Simulation summary

DFT-PBEsol run on orthorhombic Au₃AgNi₂Cr₂ (space group Fmmm) finished: volume of the unit cell (32 atoms) = 464.5 Å³, volume per atom = 14.52 Å³
DFT-r2SCAN run on tetragonal Cu (space group I4/mmm) finished: volume of the unit cell = 23.12 Å³, number of atoms in the cell = 2, volume per atom = 11.56 Å³
vdW-DF2 run on CaGeO₃ perovskite (space group Pnma) finished: volume of the unit cell (Z = 4) = 228.0 Å³
r2SCAN+D3(BJ) run on C38H52N2O2 (space group P-1) finished: volume of the unit cell (94 atoms) = 790.5 Å³
DFT-HSE06 run on tetragonal Ir₆RuV (space group P4/mmm) finished: volume of the unit cell = 109.7 Å³, number of atoms in the cell = 8
r2SCAN+rVV10 run on monoclinic Cs₆S₃Br₇ (space group P2) finished: volume of the unit cell = 1163 Å³, number of atoms in the cell = 32
GFN1-xTB (tight binding) run on hexagonal WS₂ (space group P6₃/mmc) finished: volume of the unit cell (6 atoms) = 102.4 Å³
DFT-HSE06 run on double perovskite TaLa₂NaO₆ finished: volume of the unit cell = 278.2 Å³, number of formula units Z = 2, volume per atom = 13.91 Å³
PET-OMAD-S (machine-learned potential) run on SiSn (space group P-6m2) finished: volume of the unit cell = 215.1 Å³, number of formula units Z = 4
CAM-B3LYP run on corundum-type Ga₂O₃ finished: volume of the unit cell (hexagonal axes, Z = 6) = 288.4 Å³
MACE-MPA-0 (machine-learned potential) run on rhombohedral Mo₂Cr₄W (space group R3̄m) finished: volume of the unit cell (hexagonal axes, Z = 3) = 286.6 Å³
DFT-PBEsol run on rhombohedral CoMgLiNaF₆ (space group R3) finished: volume of the unit cell (hexagonal axes, 30 atoms) = 331.9 Å³
PET-MAD-S 1.6 (machine-learned potential) run on orthorhombic AuAg₅La₄ (space group Amm2) finished: volume of the unit cell (Z = 2) = 520.9 Å³
rVV10 run on Ca3Cr2Si3O12 (space group Ia-3d) finished: volume of the unit cell = 1776 Å³, number of formula units Z = 8
PET-OMat-S+D3(BJ) (machine-learned potential) run on rhombohedral Bi₆PbTe₁₀ (space group R3̄m) finished: volume of the unit cell (hexagonal axes, 51 atoms) = 1720 Å³
DFT-PBEsol run on Rh2Al3In3 (space group Pmc21) finished: volume of the unit cell = 288.6 Å³, number of formula units Z = 2